Within r²SCAN, Y11Mg9Ni4 (Cmmm, #65) is found to have a mean Bader charge (Y) of 1.15 e and a mean Bader charge (Ni) of -2.66 e.

A H interstitial in CaAs (P-62m, #189) (in the growth that favours it most) was studied in r2SCAN+rVV10 with HSE06 band edges, where its formation energy with Fermi level in mid gap equals 0.67 eV.

Within r²SCAN, ZrVGe (I4/mmm, #139) is found to have a highest phonon frequency of 297 cm-1, a mean phonon frequency of 199 cm-1, a Debye temperature of the mean phonon frequency of 382 K, a widest phonon gap of 0 cm-1, a zero point energy of 37.1 meV/atom and an isochoric specific heat at 298 K of 0.321 J/(g K).

Within r2SCAN+rVV10, C2H8CaN8O6 (C2/c, #15) is found to have a field gradient Vzz (Ca) of -1.35 ×10²¹ V/m², a field gradient's asymmetry (Ca) of 0.25, a quadrupole coupling size (Ca) of 1.33 MHz, a highest NQR line (Ca) of 0.284 MHz, a field gradient Vzz (C) of 1.48 ×10²¹ V/m² and a field gradient's asymmetry (C) of 0.36.